First-principles data

| Formula | Space group | Theory | Remark | Net magnetic moment [μB per formula unit] |
|---|---|---|---|---|
| monoclinic Eu1 Ge1 K1 S4 | P21, no. 4 | r2SCAN+rVV10 | - | 6.00 |
| tetragonal Ho1 Ni4 P2 | P42/mnm, no. 136 | r2SCAN | 4f moments left out | 0.00 |
| CaCd8Zn7Te12Se4 | P1 | HSEsol | - | 0.00 |
| orthorhombic As2 Ba2 Cu1 Rh1 | Pmmn, no. 59 | r2SCAN | - | 0.29 |
| rhombohedral Na1 O6 Sb1 Ti2 | R3, no. 146 | r2SCAN | - | 0.00 |
| tetragonal Co2 Ni1 Ru1 | P4/mmm, no. 123 | WC | not the ground state | 3.06 |
| Fr2CsCuF6 | Fm-3m | PBEsol+SOC | another spin order may be lower | 2.00 |
| NiPSe3 | R-3 | rev-vdW-DF2 | not the ground state | 0.84 |